At the r2SCAN meta-GGA level, the 99Ru Mössbauer parameters of FeCoRuAl (F-43m) shows a Ru isomer shift δ (vs. Ru metal) of -0.26 mm/s and a ruthenium nuclear quadrupole coupling e²Qq of 0.00 mm/s.
At the r2SCAN meta-GGA level, the 99Ru Mössbauer parameters of CrMnRuGe (F-43m) shows a Ru isomer shift δ (vs. Ru metal) of -0.42 mm/s and a ruthenium nuclear quadrupole coupling e²Qq of 0.00 mm/s.